With r²SCAN+rVV10, we obtain for AtSSr (space group C2/m) an E_above_hull of 27 meV per atom, a crystallographic density Dx of 4.96 g/cm³ and a DFT+SOC formation energy of -1.571 eV per atom.
Measurements on CaCd2As2 (P-3m1) find a density of 5.74 g/cm³ (CaAl2Si2 type, X-ray density, X-ray diffraction). With r2SCAN, we obtain for CaCd2As2 (space group P-3m1) an E_above_hull of 0.0 meV per atom, a crystal binding energy relative to isolated atoms of 2.74 eV per atom and a crystallographic density Dx of 5.69 g/cm³.
With r²SCAN+rVV10, we obtain for BiCe2Cs3Se6 (space group C2/m) an E_above_hull of 0.0 meV per atom, a crystal binding energy relative to isolated atoms of 4.14 eV per atom and a crystallographic density Dx of 5.46 g/cm³.
With r²SCAN+U, we obtain for Ba5Co4MnO14 (space group P21) an E_above_hull of 14 meV per atom and a crystallographic density Dx of 6.01 g/cm³.
Calculations on Cl8FNp2 (space group P-1) with r²SCAN+rVV10 yield an E_above_hull of 61 meV per atom, a crystal binding energy relative to isolated atoms of 4.08 eV per atom, a crystallographic density Dx of 4.12 g/cm³ and a DFT+SOC formation energy of -2.165 eV per atom.
Calculations on GeHf2Pt2Sn (space group Pm) with r2SCAN yield an E_above_hull of 15 meV per atom, a crystal binding energy relative to isolated atoms of 6.27 eV per atom, a crystallographic density Dx of 12.8 g/cm³ and a DFT+SOC formation energy of -1.065 eV per atom.
With r²SCAN+rVV10, we obtain for C8H3Cl2CuNO4 (space group P21/c) an E_above_hull of 354 meV per atom, a crystal binding energy relative to isolated atoms of 5.16 eV per atom and a crystallographic density Dx of 2.13 g/cm³.
With r²SCAN+U, we obtain for FeGaNiO4 (space group Imma) an E_above_hull of 18 meV per atom and a crystallographic density Dx of 5.73 g/cm³.
With r2SCAN, we obtain for Np3Se5 (space group Pnma) an E_above_hull of 0.0 meV per atom, a crystal binding energy relative to isolated atoms of 5.08 eV per atom, a crystallographic density Dx of 8.93 g/cm³ and a DFT+SOC formation energy of -1.803 eV per atom.
Calculations on Bi3I2KO4 (space group Amm2) with r2SCAN yield an E_above_hull of 17 meV per atom, a crystal binding energy relative to isolated atoms of 3.48 eV per atom, a crystallographic density Dx of 7.15 g/cm³ and a DFT+SOC formation energy of -1.183 eV per atom.
Calculations on C20H16Cl2O4 (space group P-1) with r²SCAN+rVV10 yield an E_above_hull of 241 meV per atom, a crystal binding energy relative to isolated atoms of 5.09 eV per atom and a crystallographic density Dx of 1.56 g/cm³.
Calculations on IrPS3Se (space group C2/m) with r²SCAN+rVV10 yield an E_above_hull of 97 meV per atom, a crystal binding energy relative to isolated atoms of 4.20 eV per atom, a crystallographic density Dx of 5.30 g/cm³ and a DFT+SOC formation energy of -0.352 eV per atom.
Calculations on NaO8PrW2 (space group C2/m) with r2SCAN (remark: 4f levels left out) yield an E_above_hull of 0.0 meV per atom, a crystallographic density Dx of 6.69 g/cm³ and a DFT+SOC formation energy of -2.689 eV per atom.
Calculations on F4Na2O2W (space group Pbcn) with r2SCAN yield an E_above_hull of 0.0 meV per atom, a crystal binding energy relative to isolated atoms of 4.98 eV per atom, a crystallographic density Dx of 4.52 g/cm³ and a DFT+SOC formation energy of -2.830 eV per atom.
Experimentally, SiO2 (phase not stated) has a cohesive energy of 6.416 eV per atom (atomisation enthalpy). Experimentally, SiO2 (α-tridymite) has a density of 2.27 g/cm³ (298 K). Calculations on SiO2 (silicon(IV) oxide) (space group C2/c) with r2SCAN yield an E_above_hull of 9 meV per atom, a crystal binding energy relative to isolated atoms of 6.46 eV per atom and a crystallographic density Dx of 2.30 g/cm³.
With r²SCAN+rVV10, we obtain for Rb3LaSc2Te6 (space group C2/m) an E_above_hull of 18 meV per atom, a crystal binding energy relative to isolated atoms of 4.06 eV per atom, a crystallographic density Dx of 4.82 g/cm³ and a DFT+SOC formation energy of -1.540 eV per atom.
Calculations on C4Ca3O12Sr (space group R32) with r2SCAN yield an E_above_hull of 19 meV per atom, a crystal binding energy relative to isolated atoms of 6.05 eV per atom and a crystallographic density Dx of 2.86 g/cm³.
Calculations on Br8CoK3Na3 (space group R-3m) with r²SCAN+U+rVV10 yield an E_above_hull of 34 meV per atom and a crystallographic density Dx of 3.18 g/cm³.
With r2SCAN, we obtain for Cs6CdF8 (space group R-3) an E_above_hull of 49 meV per atom, a crystal binding energy relative to isolated atoms of 3.59 eV per atom and a crystallographic density Dx of 4.88 g/cm³.
Calculations on Tl3Cd2MnCl9 (space group P-3m1) with r²SCAN+U+rVV10 yield an E_above_hull of 43 meV per atom, a crystallographic density Dx of 5.08 g/cm³ and a DFT+SOC formation energy of -1.285 eV per atom.
Calculations on Tl3Ca2HgF9 (space group P-3m1) with r2SCAN yield an E_above_hull of 54 meV per atom, a crystal binding energy relative to isolated atoms of 3.99 eV per atom, a crystallographic density Dx of 6.58 g/cm³ and a DFT+SOC formation energy of -2.693 eV per atom.
Calculations on Ba2BrEuO3 (space group P4/nmm) with r2SCAN yield an E_above_hull of 15 meV per atom, a crystal binding energy relative to isolated atoms of 5.18 eV per atom and a crystallographic density Dx of 6.00 g/cm³.
With r²SCAN+rVV10, we obtain for C16H10AgClN2O4 (space group Pc) an E_above_hull of 489 meV per atom, a crystal binding energy relative to isolated atoms of 5.06 eV per atom and a crystallographic density Dx of 2.11 g/cm³.
With r²SCAN+rVV10, we obtain for Br6CsPbRu (space group C2) an E_above_hull of 74 meV per atom, a crystal binding energy relative to isolated atoms of 3.11 eV per atom, a crystallographic density Dx of 4.76 g/cm³ and a DFT+SOC formation energy of -0.917 eV per atom.